Computed values

We ran r²SCAN+U on RaPu(PO₄)₂ [C2/c, no. 15] and found that its volume of the unit cell is 644.2 Å³ and its number of atoms in the cell is 48.
We ran GFN1-xTB (tight binding) on CdMgGa₄O₈ [F4̄3m, no. 216] and found that its cell volume is 648.4 Å³ and its number of atoms in the cell is 56.
When NaNCO [R3m, no. 160] is calculated with WC, the cell volume V (hexagonal axes, 12 atoms) is 173.2 Å³ and the volume per atom is 14.43 Å³.
We ran PBEsol on ruthenium monoboride [P6̄m2, no. 187] and found that its unit cell volume (Z = 1) is 19.84 Å³.
We ran r2SCAN on Ni₃Cu [I4/mmm, no. 139] and found that its volume of the conventional unit cell is 85.68 Å³, its number of atoms in the cell is 8 and its volume per atom is 10.71 Å³.
When GaAl₄As₅ [Cm, no. 8] is calculated with LDA, the volume of the conventional unit cell (20 atoms) is 446.1 Å³ and the volume per atom is 22.30 Å³.
When Lu₇Te [Cmcm, no. 63] is calculated with r²SCAN+rVV10, the unit cell volume (32 atoms) is 883.8 Å³.
We ran LDA on PbCd₄TeSe₄ [Cm, no. 8] and found that its volume of the conventional unit cell (Z = 2) is 594.7 Å³.
When TaNb₂Se₆H₃ [Cm, no. 8] is calculated with LDA, the cell volume (24 atoms) is 379.3 Å³.
We ran SevenNet-l3i5 (machine-learned potential) on AlPO₃Se [P1, no. 1] and found that its cell volume (6 atoms) is 113.1 Å³ and its volume per atom is 18.85 Å³.
We ran EAM (force field) on Ti₂TaCo₃ [P4/mmm, no. 123] (remark: doubtful: it relaxed to a cell whose proportions differ from the given one's by over 8%) and found that its cell volume (Z = 1) is 84.54 Å³.
When In3Se2S [Immm] is calculated with MACE-MPA-0 (machine-learned potential), the cell volume V is 304.0 Å³ and the number of atoms in the cell is 12.
We ran HSE06 on tungsten(VI) oxide [Cc, no. 9] and found that its volume of the conventional unit cell (Z = 8) is 536.3 Å³.
When cubic Laves phase ScAl₂ is calculated with PBEsol, the cell volume is 426.4 Å³ and the number of formula units Z is 8.
We ran N12 on In₅As₂PSO₂ [Pmm2, no. 25] and found that its volume of the conventional unit cell (11 atoms) is 280.8 Å³.
We ran PBEsol on Sc₃GaO₆ [R3, no. 146] and found that its unit cell volume (hexagonal axes) is 353.6 Å³ and its number of formula units Z is 3.
When silver(I) telluride [Cmcm, no. 63] is calculated with HSE06 (remark: doubtful: it relaxed to a cell whose proportions differ from the given one's by over 8%), the conventional cell volume (Z = 4) is 340.4 Å³.
When Al₄Te₂SeS [P3m1, no. 156] is calculated with PBE+D3(BJ), the volume of the conventional unit cell is 212.7 Å³ and the number of formula units Z is 1.
We ran r2SCAN on CaZnSi [F4̄3m, no. 216] and found that its cell volume is 251.3 Å³ and its number of atoms in the cell is 12.
When rock-salt SnSe [Fm-3m] is calculated with vdW-DF3-opt2, the unit cell volume (8 atoms) is 217.9 Å³ and the volume per atom is 27.23 Å³.
We ran LDA on La₃Ru₂NiSn₃ [P6̄2m, no. 189] and found that its volume of the conventional unit cell is 191.2 Å³ and its number of formula units Z is 1.
We ran r2SCAN on beta-gadolinium dihydride and found that its unit-cell volume is 147.8 Å³ and its number of formula units Z is 4.
We ran r2SCAN on rubidium chromate [Pnma, no. 62] and found that its unit cell volume (Z = 4) is 518.3 Å³.
When PtNiGeSi [Pm] is calculated with PET-OMat-S (machine-learned potential), the unit cell volume is 117.0 Å³ and the number of formula units Z is 2.